According to r2SCAN+rVV10, K2Cd(SeCN)4·2H2O (C2/c, no. 15) has a bulk elastic modulus of 14 GPa.
According to DFT (r2SCAN), Heusler SmAg2In has a bulk elastic modulus of 83 GPa.